CdS6Zn5 in Cm, monoclinic, neutral sulfur vacancy (site 4 of 6), pure-element reservoirs, 48-atom supercell | r2SCAN | formation energy 3.87 eV
Zr3TiNb2N6 in P1, neutral O interstitial, 24-atom cell, from the pure elements | r2SCAN | formation energy -0.04 eV
Ir3Pt in P4/mmm, tetragonal, neutral iridium vacancy (next to 12 Ir), 48-atom supercell, Ir-rich conditions | PET-MAD-S 1.6 (machine-learned potential) | formation energy 1.60 eV
AlC2Ta2Ti in P6_3/mmc, hexagonal, neutral carbon vacancy, pure-element reservoirs, 48-atom supercell | PBEsol | formation energy 2.05 eV
Ag2GeS3 in Cmc2_1, orthorhombic, neutral silver vacancy, Ag-rich conditions | r2SCAN | formation energy 0.85 eV
BiS2Sc in C2/c, monoclinic, neutral bismuth vacancy, Bi-rich conditions | r2SCAN+rVV10 | formation energy 0.47 eV
Lu2MgO6Ti in P2_1/c, monoclinic, neutral titanium vacancy, pure-element reservoirs, 40-atom supercell | LDA (remark: doubtful: it includes the strain energy of another functional's geometry) | formation energy 16.09 eV
CuGd2O14S2Te2 in P-1, triclinic, neutral oxygen vacancy (site 1 of 7), pure-element reservoirs, 42-atom supercell | r2SCAN | formation energy 2.63 eV